According to DFT (PBEsol), HfCr4Al3 (P4/mmm) (on the lattice of TaCr4Al3) has a magnetization M of 1.17 μB per atom.